DFT results

r2SCAN+rVV10 predicts that Y2MgTe4 (R-3m) has an elastic shear modulus of 19 GPa and an E of 46 GPa. r2SCAN + spin-orbit coupling gives mobile electrons in barium niobium oxide BaNb2O4 (No. 57) (remark: The undoped crystal's own electrons and holes change the coefficient by 10 μV/K or more up to 10¹⁸ per cm³ at 900 K, and the second set's often at heavier doping and lower temperature too. Those values hang on the gap, and on giving electrons and holes the same relaxation time. r2SCAN usually makes a gap too narrow) a Seebeck coefficient S at T = 900 K and doping concentration 1e+18 cm⁻³ of -325 uV/K, a Seebeck coefficient S at T = 900 K and doping concentration 1e+19 cm⁻³ of -563 uV/K, a Seebeck coefficient S at T = 900 K and doping concentration 1e+20 cm⁻³ of -374 uV/K and a Seebeck coefficient S at T = 900 K and doping concentration 1e+21 cm⁻³ of -178 uV/K. r2SCAN+rVV10 gives amorphous In0.63Ga0.29Sn0.08Ox (remark: a learned potential made the glass) a harmonic cV at 100 K of 0.172 J/g·K, a harmonic cV at 150 K of 0.251 J/g·K, a harmonic cV at 200 K of 0.312 J/g·K, a harmonic cV at 250 K of 0.356 J/g·K, a harmonic cV at room temperature of 0.388 J/g·K and a harmonic cV at 400 K of 0.429 J/g·K. r2SCAN+rVV10 with dielectric-dependent hybrid r2SCAN band edges predicts that the zinc telluride (100) (F-43m)/aluminum antimonide (100) (F-43m) heterojunction, fit 2 has a valence band offset Ev(ZnTe) − Ev(AlSb) of -0.08 eV. DFT-r2SCAN gives the Sr-Ag-In compound SrAg10In2 (No. 69) a CIELAB lightness L* of 92, a redness (a*) of -1, a CIELAB b* of 3 and a CIELAB chroma C* of 3. DFT-r2SCAN gives the (20-1) Al4GeO8 surface (No. 12) a surface energy σ of 1.1 J m⁻². DFT-r2SCAN predicts that LaY3Rh4 (R-3m) has an ε2^inter(3 eV) of 11 and an ε2^inter(5 eV) of 8.2. r2SCAN+rVV10 predicts that α-titanium nitride iodide (evaluated at temperature T = 600 K) has a median group velocity vg of the heat carriers in the direction of maximum thermal conductivity of 2.3 km/s and a median lifetime of heat-carrying phonons along the direction of highest thermal conductivity of 4.0 ps.